Calculated properties

| Compound | Symmetry | Case | measured | Method | Remark | Result |
|---|---|---|---|---|---|---|
| NiAs-type ZrTe | P6<sub>3</sub>/mmc | - | a = 3.953, c = 6.647 Å (NiAs type) | GGA-PBEsol | - | a-axis lattice constant 3.689 Å; length of lattice vector c 7.859 Å; ρ 7.847 g cm⁻³; ⟨d<sub>NN</sub>⟩ 2.898 Å |
| MnCo<sub>3</sub>C | Pm-3m | transition: Curie | - | r2SCAN linear response, Monte Carlo | - | Curie point from linear-response theory 888 K |
| CuInSiS<sub>4</sub> | I-4 | - | - | r²SCAN | - | bulk modulus 47 GPa |
| CaAgUCl<sub>6</sub> | P-6 | - | - | r2SCAN+rVV10 | - | net spin moment 0.00 μB per atom |
| TiTaCu<sub>2</sub> | P-6m2 | - | - | DFT-LDA | doubtful | avg. Fermi velocity v<sub>F</sub> 2.535 10⁵ m/s |
| Ba<sub>2</sub>Rh<sub>9</sub>In<sub>7</sub> | P6mm | spin polarisation off | - | r²SCAN | - | modulus of rigidity 49 GPa; elastic modulus 126 GPa |
| BeZnSe<sub>2</sub> | P-4m2 | - | - | DFT-LDA | - | shear modulus (VRH average) 40.73 GPa; Young's modulus (Voigt–Reuss–Hill average) 104.0 GPa; highest phonon frequency at q = 0 for the cell used in the calculation 525.9 cm^-1; formation energy referenced to the F-43m phases of ZnSe and BeSe 24.21 meV atom⁻¹; Poisson's ratio from the Hill-averaged bulk and shear moduli 0.277; aggregate compressional wave velocity V<sub>P</sub> 5.100 km/s |
| Bi<sub>2</sub>O<sub>3</sub> | P-3m1 | - | - | r²SCAN | - | electronic contribution to the dielectric constant from r2SCAN 7.67 |